DFT results

GaHoPt (space group Pnma) / DFT (r2SCAN) / elastic stiffness C11 158 GPa / elastic stiffness C12 90.6 GPa / elastic stiffness C13 94.9 GPa / elastic stiffness C22 211 GPa / elastic stiffness C23 113 GPa / elastic stiffness C33 194 GPa
Al3Mg4 (space group P6/mmm) / DFT (r2SCAN) / elastic stiffness C11 105 GPa / elastic stiffness C12 46.1 GPa / elastic stiffness C13 26.2 GPa / elastic stiffness C33 92.4 GPa / elastic stiffness C44 15.6 GPa
HfZr2Ni3PdAs4 (space group Pm) / DFT (r2SCAN) / elastic stiffness C46 -0.9 GPa
Ni8GaAs2 (space group Immm) / DFT (r2SCAN) / elastic stiffness C11 264 GPa / elastic stiffness C12 172 GPa / elastic stiffness C13 155 GPa / elastic stiffness C22 246 GPa / elastic stiffness C23 153 GPa / elastic stiffness C33 250 GPa
O6SnSr2Zr (space group Fm-3m) / DFT (r2SCAN) / elastic stiffness C11 328 GPa / elastic stiffness C12 87.5 GPa / elastic stiffness C44 84.6 GPa
Pd7Sb2Y (space group I4/mmm) / DFT (r2SCAN) / elastic stiffness C11 148 GPa / elastic stiffness C12 114 GPa / elastic stiffness C13 123 GPa / elastic stiffness C33 163 GPa / elastic stiffness C44 58.7 GPa / elastic stiffness C66 42.8 GPa
Pd3PtS4 (space group P42/m) / DFT (r2SCAN) / elastic stiffness C16 -15.5 GPa
CaNiO12P4 (space group C2/c) / r2SCAN+U / elastic stiffness C46 -8.1 GPa
IrMgO4 (space group Pnc2) / DFT (r2SCAN) / elastic stiffness C44 151 GPa / elastic stiffness C55 74.7 GPa / elastic stiffness C66 93.5 GPa
Bi2Cu2O2STe (space group P4mm) / DFT (r2SCAN) / elastic stiffness C11 151 GPa / elastic stiffness C12 55.0 GPa / elastic stiffness C13 55.9 GPa / elastic stiffness C33 101 GPa / elastic stiffness C44 23.4 GPa / elastic stiffness C66 41.9 GPa
Ca4K2O16Si4U (space group P-1) / DFT (r2SCAN) / elastic stiffness C45 7.7 GPa / elastic stiffness C46 -1.7 GPa / elastic stiffness C56 -3.1 GPa
Au2GeS3 (space group Cmc21) / r2SCAN+rVV10 and r2SCAN / elastic stiffness C44 36.2 GPa / elastic stiffness C55 12.3 GPa / elastic stiffness C66 5.9 GPa
Ca2GeN4Si (space group I-4) / DFT (r2SCAN) / elastic stiffness C11 334 GPa / elastic stiffness C12 73.3 GPa / elastic stiffness C13 105 GPa / elastic stiffness C33 129 GPa / elastic stiffness C44 104 GPa / elastic stiffness C66 35.6 GPa
Ir2MnNi6 (space group P-1) / DFT (r2SCAN) / elastic stiffness C24 19.0 GPa / elastic stiffness C25 -10.3 GPa / elastic stiffness C26 42.5 GPa / elastic stiffness C34 -30.5 GPa / elastic stiffness C35 -21.3 GPa / elastic stiffness C36 -31.1 GPa
B6Ti2V (space group P6/mmm) / DFT (r2SCAN) / elastic stiffness C11 683 GPa / elastic stiffness C12 86.5 GPa / elastic stiffness C13 114 GPa / elastic stiffness C33 468 GPa / elastic stiffness C44 258 GPa
C5H5AgO4 (space group C2/c) / r2SCAN+rVV10 / elastic stiffness C44 4.1 GPa / elastic stiffness C55 8.4 GPa / elastic stiffness C66 8.4 GPa / elastic stiffness C15 -0.9 GPa / elastic stiffness C25 -4.5 GPa / elastic stiffness C35 -0.6 GPa
C14H12N4O3 (space group P-1) / r2SCAN+rVV10 / elastic stiffness C44 4.7 GPa / elastic stiffness C55 6.9 GPa / elastic stiffness C66 2.8 GPa / elastic stiffness C14 -0.7 GPa / elastic stiffness C15 -0.2 GPa / elastic stiffness C16 1.9 GPa
FNTi (space group Pmmn) / r2SCAN+rVV10 / elastic stiffness C11 359 GPa / elastic stiffness C12 98.3 GPa / elastic stiffness C13 28.9 GPa / elastic stiffness C22 345 GPa / elastic stiffness C23 14.8 GPa / elastic stiffness C33 58.3 GPa
CaCrO4 (space group I41/amd) / DFT (r2SCAN) / elastic stiffness C11 150 GPa / elastic stiffness C12 22.6 GPa / elastic stiffness C13 47.9 GPa / elastic stiffness C33 193 GPa / elastic stiffness C44 35.2 GPa / elastic stiffness C66 7.3 GPa
Ni9Sb2V (space group P4/mmm) / DFT (r2SCAN) / elastic stiffness C11 293 GPa / elastic stiffness C12 147 GPa / elastic stiffness C13 155 GPa / elastic stiffness C33 272 GPa / elastic stiffness C44 88.3 GPa / elastic stiffness C66 106 GPa
F2O6S2Sn (space group P21/c) / r2SCAN+rVV10 / elastic stiffness C11 35.1 GPa / elastic stiffness C12 17.0 GPa / elastic stiffness C13 8.6 GPa / elastic stiffness C22 30.5 GPa / elastic stiffness C23 10.5 GPa / elastic stiffness C33 51.2 GPa
Al4IrPtY2 (space group Amm2) / DFT (r2SCAN) / elastic stiffness C11 156 GPa / elastic stiffness C12 97.8 GPa / elastic stiffness C13 53.3 GPa / elastic stiffness C22 198 GPa / elastic stiffness C23 72.6 GPa / elastic stiffness C33 144 GPa
Ga4Ir5Mg (space group P4/mmm) / DFT (r2SCAN) / elastic stiffness C11 365 GPa / elastic stiffness C12 161 GPa / elastic stiffness C13 151 GPa / elastic stiffness C33 344 GPa / elastic stiffness C44 88.4 GPa / elastic stiffness C66 102 GPa
Pd3RhTi8 (space group P4/mmm) / DFT (r2SCAN) / elastic stiffness C11 245 GPa / elastic stiffness C12 108 GPa / elastic stiffness C13 129 GPa / elastic stiffness C33 190 GPa / elastic stiffness C44 89.6 GPa / elastic stiffness C66 72.4 GPa
Ga5Rh2Sr (space group Immm) / DFT (r2SCAN) / elastic stiffness C11 99.4 GPa / elastic stiffness C12 62.5 GPa / elastic stiffness C13 47.5 GPa / elastic stiffness C22 123 GPa / elastic stiffness C23 66.0 GPa / elastic stiffness C33 126 GPa
CuRh3Zn4 (space group I4/mmm) / DFT (r2SCAN) / elastic stiffness C11 303 GPa / elastic stiffness C12 84.0 GPa / elastic stiffness C13 151 GPa / elastic stiffness C33 236 GPa / elastic stiffness C44 103 GPa / elastic stiffness C66 40.8 GPa
Ag2Al2Sc3 (space group Cmmm) / DFT (r2SCAN) / elastic stiffness C11 142 GPa / elastic stiffness C12 68.4 GPa / elastic stiffness C13 63.0 GPa / elastic stiffness C22 120 GPa / elastic stiffness C23 49.2 GPa / elastic stiffness C33 115 GPa
ScNiZn4 (space group Pmma) / DFT (r2SCAN) / elastic stiffness C44 39.7 GPa / elastic stiffness C55 51.6 GPa / elastic stiffness C66 76.6 GPa
La2MgMnO8Sr2 (space group C2/m) / r2SCAN+U / elastic stiffness C46 -0.8 GPa
HNaO7P2Zn (space group P-1) / DFT (r2SCAN) / elastic stiffness C44 34.5 GPa / elastic stiffness C55 28.0 GPa / elastic stiffness C66 48.2 GPa / elastic stiffness C14 4.8 GPa / elastic stiffness C15 2.7 GPa / elastic stiffness C16 -2.7 GPa
Cu3F7Na (space group C2/c) / DFT (r2SCAN) / elastic stiffness C44 21.9 GPa / elastic stiffness C55 40.3 GPa / elastic stiffness C66 30.5 GPa / elastic stiffness C15 -31.0 GPa / elastic stiffness C25 1.0 GPa / elastic stiffness C35 -22.0 GPa
CaNiO6Ti2 (space group C2/c) / r2SCAN+U / elastic stiffness C11 178 GPa / elastic stiffness C12 71.4 GPa / elastic stiffness C13 38.7 GPa / elastic stiffness C22 175 GPa / elastic stiffness C23 26.2 GPa / elastic stiffness C33 50.4 GPa